According to r2SCAN meta-GGA, SrCu3 in Cmcm has a unit cell volume of 306.2 Å³ and a number of atoms in the cell of 16.

According to r2SCAN meta-GGA, the lithium magnesium germanide LiMgGe in Pmmn, orthorhombic has a unit cell volume of 104.2 Å³ and a number of atoms in the cell of 6.

According to r²SCAN+rVV10, the copper tin iodide Cu19Sn20I in P-3m1, trigonal has a unit cell volume (Z = 2) of 1533 Å³.

At the r2SCAN meta-GGA level, SrPt2Ga2 intermetallic in I4/mmm, tetragonal shows a unit cell volume (10 atoms) of 200.7 Å³.

According to HSE06 hybrid DFT, the zirconium tantalum silicide ZrTaSi in I4/mmm, tetragonal has a unit cell volume of 216.7 Å³, a number of formula units Z of 4 and a volume per atom of 18.06 Å³.

According to r²SCAN+rVV10, ThMo6S8 in R-3 has a unit cell volume (hexagonal axes, 45 atoms) of 814.9 Å³ and a volume per atom of 18.11 Å³.

At the DFT (PBEsol) level, the lanthanum antimonide La2Sb in Pnma, orthorhombic (remark: doubtful: it relaxed to a cell whose proportions differ from the given one's by over 8%) shows a unit cell volume (12 atoms) of 363.4 Å³ and a volume per atom of 30.28 Å³.

At the MACE-MPA-0 (machine-learned potential) level, Cu3Au-type PdCu3 shows a unit cell volume of 51.67 Å³, a number of formula units Z of 1 and a volume per atom of 12.92 Å³.